hexagonal La3CrWO6S3 in P63/m, at 300 K; DFT (r2SCAN); frequency below which phonons contribute 50% of κL in 100 nm grains 72 cm-1; frequency below which phonons contribute 90% of κL in 100 nm grains 300 cm-1
monoclinic In5SbAs2P2 in C2; the study of doping limits (r²SCAN+rVV10, against HSE06's band edges); E_pin(p-type) − E_VBM -0.47 eV; n-type Fermi-level limit below EC -0.93 eV
tetragonal Ca3SbBr2Cl in P4/mmm; r²SCAN+D3(BJ); conduction-band effective mass 0.41 m₀
TiV4Si3 in I4/mcm; DFT (r2SCAN) (remark: metallic, and in good metals electrons carry most of the heat); Pugh's ratio B/G 1.27; compressional wave velocity 7.38 km/s; shear wave velocity 4.57 km/s; average speed of sound 5.04 km/s; Debye temperature θD 632 K; minimum lattice thermal conductivity 1.6 W/(m K)
orthorhombic lithium neodymium germanide (Li4Nd3Ge4) in Immm; DFT (r2SCAN); ΔHf -0.75 eV per atom
cubic Zr-Ni-Zn compound ZrNi2Zn20 in Fd-3m, single tin impurity atom; DFT (r2SCAN) (remark: it replaces Zn; with a chemical potential of -0.14 eV for the replaced atom); ΔH_sol (elemental solute reference) 0.11 eV
Pm-3m LuPd(110) on Fddd SrN6(011); r²SCAN+rVV10 (remark: this method failed a lab check: work of separation); work per unit area to separate the interface into two free surfaces 0.98 J/m^2
tetragonal lanthanum gold gallium silicide (La2Au4GaSi3) in P-4m2; DFT (r2SCAN); average interband ε₂ between 800 and 2500 nm 21
monoclinic C8H18N2O4 in C2/m, at 1 GPa; vdW-DF (remark: doubtful); hole effective mass (harmonic mean over directions) 4.059 m₀
tetragonal Au-Cu-In compound AuCuIn4 in I422; PET-OMat-S (machine-learned potential); lowest optical-branch frequency at the BZ center (negative for an imaginary mode) 32.45 cm-1
tetragonal magnesium beryllium telluride (MgBeTe2) in I-42d, holes; HSE06 with spin–orbit coupling; thermoelectric power at 900 K and a carrier density of 1e+18 cm⁻³ 644 μV K⁻¹; thermoelectric power at 900 K and a carrier density of 1e+19 cm⁻³ 447 μV K⁻¹; thermoelectric power at 900 K and a carrier density of 1e+20 cm⁻³ 255 μV K⁻¹; thermoelectric power at 900 K and a carrier density of 1e+21 cm⁻³ 101 μV K⁻¹
UBC in Cmcm; TM; mean atomic volume 11.5 Å³/atom
monoclinic Y2GeO5 in C2/c; hybrid DFT (HSE06); theoretical VBM–CBM gap 5.87 eV
As2TeSe2 in R-3m, holes; HSE06 with spin–orbit coupling; maximum PF/τ at 300 K 18 ×10¹⁰ W/(m K² s); maximum PF/τ at 600 K 51 ×10¹⁰ W/(m K² s); maximum PF/τ at 900 K 90 ×10¹⁰ W/(m K² s)
monoclinic Sr-Pd-Ga compound Sr3Pd2Ga4 in C2/m; DFT (r2SCAN); interband imaginary permittivity ε″ at 3 eV 5.4; interband imaginary permittivity ε″ at 5 eV 3.5
tetragonal Sr-Pd-In-Bi compound Sr2Pd4In3Bi in P-4m2; DFT (r2SCAN); ΔHf -0.66 eV per atom